{"formula": "tetragonal Bi2CuPd9", "sg": "P4/mmm, no. 123", "xc": "r²SCAN", "ΔH_f [eV per atom]": -0.2}